Computed values

1. ZnRuY<sub>2</sub>C (P4/mmm), -2% biaxial strain parallel to (100): PBEsol density of states within about 0.2 eV of the Fermi level 0.319 states/eV per atom, energy relative to the unstrained cell 17.45 meV/atom, mean in-plane stress, positive in tension -7.896 GPa
2. Au<sub>3</sub>Li<sub>2</sub>Er (P4/mmm), in the unit cell of LaLi<sub>2</sub>Au<sub>3</sub>: HSE06 (remark: doubtful: the run may have ended in a false, metastable or unconverged electronic or spin state) density of states within about 0.2 eV of the Fermi level 0.495 states/eV per atom, spin polarisation near the Fermi level -49.46 %, largest spin moment on one atom 2.348 μB
3. In<sub>2</sub>Pu (P6/mmm): HISS (remark: not the ground state) density of states within about 0.2 eV of the Fermi level 0.434 states/eV per atom, spin polarisation near the Fermi level 0.19 %, largest spin moment on one atom 5.118 μB
4. NiCu2In4 (R-3m), +3% biaxial strain in the (0001) plane: PBEsol density of states within about 0.2 eV of the Fermi level 0.439 states/eV per atom, mean in-plane stress, positive in tension 2.934 GPa
5. OsMn<sub>5</sub> (Amm2): r2SCAN density of states within about 0.2 eV of the Fermi level 1.162 states/eV per atom
6. AlLu (Pm-3m), under uniaxial strain of +1.6% in the [001] direction, other dimensions fixed: r2SCAN density of states within about 0.2 eV of the Fermi level 0.381 states/eV per atom, mean Fermi velocity 6.926 10⁵ m/s, energy relative to the unstrained cell 1.535 meV/atom, uniaxial stress, positive in tension 1.389 GPa
7. Zn<sub>2</sub>PdBa (R-3m), in the unit cell of BaCuZn<sub>2</sub>: SCAN density of states within about 0.2 eV of the Fermi level 0.579 states/eV per atom, mean Fermi velocity 5.056 10⁵ m/s
8. VSb<sub>2</sub>S<sub>6</sub> (R3): LDA density of states within about 0.2 eV of the Fermi level 0.389 states/eV per atom
9. Fe5Ni2 (C2/m): TM density of states within about 0.2 eV of the Fermi level 0.867 states/eV per atom, spin polarisation near the Fermi level -48.08 %, largest spin moment on one atom 2.648 μB
10. A15 AuTa<sub>3</sub>, uniaxially strained by +0.5% along [001]: r2SCAN density of states within about 0.2 eV of the Fermi level 1.386 states/eV per atom, energy relative to the unstrained cell 0.456 meV/atom, uniaxial stress, positive in tension 1.756 GPa
11. HfScP<sub>2</sub> (I4<sub>1</sub>/amd), (110) face, 9.2 Å slab: r2SCAN density of states within about 0.2 eV of the Fermi level 0.331 states/eV per atom
12. PuCl3 (P63/m), +1.5% biaxial strain in the (0001) plane: HSE06 (remark: doubtful) density of states within about 0.2 eV of the Fermi level 0.716 states/eV per atom, spin polarisation near the Fermi level 100 %